Formula & Symmetry & System & Method & Binding energy of the lowest zero-momentum exciton [eV] & Energy of the first bright exciton [eV] & Real part of the complex refractive index at 589 nm with excitonic effects \\
\hline
C7H6FN3O4S2 & #1 & (001)-plane biaxial strain: +2.4%, cell clamped out of plane & HSE06+BSE & 1.794 & 3.172 & 1.840 \\
CsRb2BiF6 & R3 & - & HSE06+BSE & 1.991 & 4.308 & 1.633 \\